DFT results

DFT (r2SCAN) run on Ca2AgSi3 in Fddd finished: shear modulus G = 48.7 GPa, Young's modulus = 118 GPa, Poisson's ratio ν = 0.21, crystallographic density Dx = 3.51 g/cm3, bulk modulus = 62.7 GPa, universal elastic anisotropy (AU) = 0.88
r²SCAN+rVV10 run on luzonite-type In3GaAs4 in P-43m finished: shear modulus G = 31.9 GPa, Young's modulus = 82.0 GPa, Poisson's ratio ν = 0.28, crystallographic density Dx = 5.56 g/cm3, bulk modulus = 63.1 GPa, universal elastic anisotropy (AU) = 0.61
r²SCAN+U run on RbCrP2O7 in P21/c finished: shear modulus G = 48.2 GPa, Young's modulus = 117 GPa, Poisson's ratio ν = 0.21, crystallographic density Dx = 3.51 g/cm3, bulk modulus = 66.4 GPa, universal elastic anisotropy (AU) = 0.66
r²SCAN+rVV10 run on C12H8B2Br2O2 in P21/c finished: shear modulus G = 5.8 GPa, Young's modulus = 15.4 GPa, Poisson's ratio ν = 0.32, crystallographic density Dx = 2.13 g/cm3, bulk modulus = 13.6 GPa, universal elastic anisotropy (AU) = 3.1
DFT (r2SCAN) run on NiAs-type ScTe finished: shear modulus G = 37 GPa, Young's modulus = 95 GPa
DFT (r2SCAN) run on Zr3FeSi3 in C2/m finished: shear modulus G = 95.2 GPa, Young's modulus = 235 GPa, Poisson's ratio ν = 0.23, crystallographic density Dx = 5.88 g/cm3, bulk modulus = 147 GPa, universal elastic anisotropy (AU) = 0.41
r²SCAN+rVV10 run on C22H16F6O2S2 in P-1 finished: shear modulus G = 4.4 GPa, Young's modulus = 11.8 GPa, Poisson's ratio ν = 0.34, crystallographic density Dx = 1.65 g/cm3, bulk modulus = 11.5 GPa, universal elastic anisotropy (AU) = 2.5
DFT (r2SCAN) run on Y3CoAl3Sn2 in P-62m finished: shear modulus G = 59.9 GPa, Young's modulus = 144 GPa, Poisson's ratio ν = 0.20, crystallographic density Dx = 5.55 g/cm3, bulk modulus = 78.6 GPa, universal elastic anisotropy (AU) = 0.43
r²SCAN+U+rVV10 run on TlFeBr4 in Pnna finished: shear modulus G = 6.2 GPa, Young's modulus = 16.5 GPa, Poisson's ratio ν = 0.32, crystallographic density Dx = 4.91 g/cm3, bulk modulus = 15.1 GPa, universal elastic anisotropy (AU) = 0.90
DFT (r2SCAN) run on Ca4Pd3Au in P4/mmm finished: shear modulus G = 26.2 GPa, Young's modulus = 68.6 GPa, Poisson's ratio ν = 0.31, crystallographic density Dx = 6.37 g/cm3, bulk modulus = 59.8 GPa, universal elastic anisotropy (AU) = 0.00
DFT (r2SCAN) run on Hf2Pt2InBi in I-42d finished: shear modulus G = 60.8 GPa, Young's modulus = 159 GPa, Poisson's ratio ν = 0.31, crystallographic density Dx = 13.5 g/cm3, bulk modulus = 139 GPa, universal elastic anisotropy (AU) = 0.07
DFT (r2SCAN) run on CoS2 in Pnnm finished: shear modulus G = 61 GPa
r²SCAN+rVV10 run on C6H8AgN3O2 in P21 finished: shear modulus G = 8.7 GPa, Young's modulus = 23.5 GPa, Poisson's ratio ν = 0.34, crystallographic density Dx = 2.38 g/cm3, bulk modulus = 18.8 GPa, universal elastic anisotropy (AU) = 10
r²SCAN+U run on K2Ni(NO3)4 in Cc finished: shear modulus G = 8.3 GPa, Young's modulus = 22.0 GPa, Poisson's ratio ν = 0.33, crystallographic density Dx = 2.42 g/cm3, bulk modulus = 20.6 GPa, universal elastic anisotropy (AU) = 0.55
DFT (r2SCAN) run on NdIr2Ge2 in P4/nmm finished: shear modulus G = 59 GPa, Young's modulus = 158 GPa
DFT (r2SCAN) run on RbH2PO4·H2O in P21/c finished: shear modulus G = 12.8 GPa, Young's modulus = 31.8 GPa, Poisson's ratio ν = 0.24, crystallographic density Dx = 2.62 g/cm3, bulk modulus = 20.4 GPa, universal elastic anisotropy (AU) = 0.98
r²SCAN+U run on Fe2GaO4 in P41 finished: shear modulus G = 75 GPa, Young's modulus = 199 GPa
DFT (r2SCAN) run on SrZrRh in P4/nmm finished: shear modulus G = 17.5 GPa, Young's modulus = 46.8 GPa, Poisson's ratio ν = 0.33, crystallographic density Dx = 5.77 g/cm3, bulk modulus = 37.5 GPa, universal elastic anisotropy (AU) = 2.0
DFT (r2SCAN) run on Sc3Zr2CN4 in R-3m finished: shear modulus G = 174 GPa, Young's modulus = 414 GPa
DFT (r2SCAN) run on Sc3RhGa3Ge2 in P-62m finished: shear modulus G = 72.5 GPa, Young's modulus = 179 GPa, Poisson's ratio ν = 0.23, crystallographic density Dx = 6.35 g/cm3, bulk modulus = 111 GPa, universal elastic anisotropy (AU) = 0.17
r²SCAN+rVV10 run on Sc5Sb4Se in Immm finished: shear modulus G = 46 GPa, Young's modulus = 114 GPa
DFT (r2SCAN) run on Mn2Co3Si in Cmmm finished: shear modulus G = 123 GPa, Young's modulus = 310 GPa
DFT (r2SCAN) run on GdCuGa3 in I4mm finished: shear modulus G = 43.6 GPa, Young's modulus = 113 GPa, Poisson's ratio ν = 0.30, crystallographic density Dx = 8.03 g/cm3, bulk modulus = 92.6 GPa, universal elastic anisotropy (AU) = 1.0
r²SCAN+rVV10 run on Hg2CdSe2S in Cmc21 finished: shear modulus G = 13 GPa, Young's modulus = 37 GPa
DFT (r2SCAN) run on CaPdP in P-6m2 finished: shear modulus G = 37.1 GPa, Young's modulus = 97.5 GPa, Poisson's ratio ν = 0.31, crystallographic density Dx = 4.95 g/cm3, bulk modulus = 79.4 GPa, universal elastic anisotropy (AU) = 0.44
DFT (r2SCAN) run on NaCaTiTaO6 in P21 finished: shear modulus G = 90 GPa, Young's modulus = 224 GPa
DFT (r2SCAN) run on Zr2TaGe2 in P4/mbm finished: shear modulus G = 101 GPa, Young's modulus = 248 GPa, Poisson's ratio ν = 0.23, crystallographic density Dx = 9.20 g/cm3, bulk modulus = 155 GPa, universal elastic anisotropy (AU) = 0.15
DFT (r2SCAN) run on TiAs2O7 in C2/c finished: shear modulus G = 55.7 GPa, Young's modulus = 139 GPa, Poisson's ratio ν = 0.25, crystallographic density Dx = 4.07 g/cm3, bulk modulus = 87.8 GPa, universal elastic anisotropy (AU) = 0.88
DFT (r2SCAN) run on CoPt6In in P4/mmm finished: shear modulus G = 70.8 GPa, Young's modulus = 193 GPa, Poisson's ratio ν = 0.36, crystallographic density Dx = 18.2 g/cm3, bulk modulus = 229 GPa, universal elastic anisotropy (AU) = 0.38
r²SCAN+rVV10 run on C8H11NO3S2 in P-1 finished: shear modulus G = 6.2 GPa, Young's modulus = 15.7 GPa, Poisson's ratio ν = 0.27, crystallographic density Dx = 1.55 g/cm3, bulk modulus = 11.2 GPa, universal elastic anisotropy (AU) = 2.2
DFT (r2SCAN) run on Ta2S3 in P21/m finished: shear modulus G = 52.9 GPa, Young's modulus = 134 GPa, Poisson's ratio ν = 0.27, crystallographic density Dx = 8.53 g/cm3, bulk modulus = 93.1 GPa, universal elastic anisotropy (AU) = 0.49
DFT (r2SCAN) run on CrPt2 in P4/mmm finished: shear modulus G = 109 GPa, Young's modulus = 282 GPa